First-principles data

ThTi2O6 (space group C2/c), holes by r2SCAN + SOC → Seebeck coefficient at 900 K (doping 1e+18 per cm³) 843 μV/K, Seebeck coefficient at 900 K (doping 1e+19 per cm³) 645 μV/K, Seebeck coefficient at 900 K (doping 1e+20 per cm³) 446 μV/K, Seebeck coefficient at 900 K (doping 1e+21 per cm³) 248 μV/K
orthorhombic KCuNpS₃ (space group Cmcm) by DFT (r2SCAN) → mean Bader charge (K) 0.84 e, mean Bader charge (Cu) 0.46 e, mean Bader charge (Np) 1.99 e, mean Bader charge (S) -1.10 e
rhombohedral Rb₂SrBe₂H₈ (space group R3̄m) by r2SCAN+rVV10 shifted to the HSE06 gap → refractive index at 589 nm (across c) 1.78, refractive index at 589 nm (along c) 1.76
Mg3Rh2Sn2 (space group R-3m) by DFT (r2SCAN) → shear modulus 33.1 GPa, Young's modulus 89.3 GPa, Poisson ratio 0.35, density 6.62 g/cm³, hydrostatic bulk modulus 93.0 GPa, universal anisotropy index 1.0
NaMgAs (space group P4/nmm) by r2SCAN shifted to the HSE06 gap → refractive index at 589 nm (across c) 3.08, refractive index at 589 nm (along c) 3.02
NbFeRuAl (space group F-43m), at 600 K by DFT (r2SCAN) → cubic forces at classical thermal displacements percent of harmonic 13, four phonon percent of heat carrying phonons scattering 9, tunnelling percent of conductivity 1
tetragonal Mg₄NiRh (space group I422) by DFT (r2SCAN) → states at the Fermi level 0.38 per eV per atom
Ba2PtAu3In4 (space group P-4m2) by DFT (r2SCAN) → reflectance (450 nm) 55 %, reflectance (550 nm) 68 %, reflectance (633 nm) 69 %, reflectance (650 nm) 69 %
monoclinic CuAl (001)/tetragonal Sr₂ZnN₂ (001) by r2SCAN+rVV10 (remark: this method failed a lab check: work of separation) → work of separation 1.52 J/m²
white P (space group P-1) by PET-MAD-S 1.6+D3(BJ) (machine-learned potential) → lowest optical phonon at the zone centre (negative if imaginary) 19.54 cm⁻¹
tetragonal LiGeBO₄ (space group I4̄), Mn incorporated on the Li sublattice (Mn_Li), defect formation energy minimized over growth conditions by r2SCAN with HSE06 band edges (remark: further charges may be stable) → formation energy with Fermi level in mid gap 0.10 eV
tetragonal HfTaAl₂ (space group P4/mmm) by DFT (r2SCAN) → permittivity at 633 nm (ε1) -4.5, permittivity at 633 nm (ε2) 18
rhombohedral NaLuO₂ (space group R3̄m), gap: HSE06, wavelength: 589, thickness: 500 by r2SCAN with independent particles and HSE06's gap, at long wavelengths → long-wave refractive index by independent particles 1.83, long-wave birefringence by independent particles 0.088
rhombohedral Ba₄LaMn₃O₁₂ (space group R3̄m) by r2SCAN+U → states at the Fermi level per eV per atom of its element (Ba 5d) 0.049, states at the Fermi level per eV per atom of its element (La 5d) 0.071, states at the Fermi level per eV per atom of its element (La 4f) 0.068, states at the Fermi level per eV per atom of its element (Mn 3d) 0.59, states at the Fermi level per eV per atom of its element (O 2p) 0.63
rhombohedral InSnSe (space group R3̄m) by optPBE-vdW → formation energy -0.28 eV per atom
cubic BaO (100)/tetragonal BaSrTi₂O₆ (110) [perovskite (100)] by r2SCAN+rVV10 → work of separation 3.03 J/m², shortest distance across 1.96 Å, interface dipole -2.99 eV
chalcopyrite MgSiN2 (space group I-42d) by PET-OMat-S+D3(BJ) (machine-learned potential) → volume 10.5 Å³ per atom
orthorhombic Rb₂NaAlSb₂ (space group Ibam) by r2SCAN+rVV10 shifted to the HSE06 gap → refractive index at long wavelengths 2.66, electronic permittivity 7.06, refractive index at 589 nm 3.36, birefringence at long wavelengths 0.166, birefringence at 589 nm 0.288, onset of direct absorption at 1 per μm 2.07 eV
cubic Y₄NiAg (space group F4̄3m) by DFT (r2SCAN) → absorption of a small sphere in water (400 to 700 nm) 17 μm²/μm³, absorption of a small sphere in water (700 to 1350 nm) 5.5 μm²/μm³
monoclinic Mg₂VN₃ (space group C2/c) by DFT (r2SCAN) → formation energy -1.14 eV per atom
rhombohedral Cs₃Mn₂I₈ (space group R3̄m) by r2SCAN+U+rVV10 → plasma frequency 1.11 eV, rms Fermi velocity 1.88 ×10⁵ m/s, resistivity times mean free path 84.8 ×10⁻¹⁶ Ω m², lowest plasma frequency 0.17 eV, highest plasma frequency 1.36 eV, resistivity times mean free path along best axis 57.3 ×10⁻¹⁶ Ω m²
orthorhombic La₂CuAlS₅ (space group Cmc2₁) by DFT (r2SCAN) → mean longitudinal polar phonon 32 meV
Pb₂Bi₂S₅, nanosheet, parallel-stacked bilayer with S directly above non-interfacial S by hybrid DFT (HSE06) → calculated smallest direct gap 1.348 eV
rhombohedral lanthanum oxyfluoride, missing F atom (V_F), defect formation energy minimized over growth conditions by r2SCAN with HSE06 band edges → formation energy with Fermi level at valence band top (charge +1) -4.09 eV, formation energy with Fermi level at valence band top (charge -1) 5.49 eV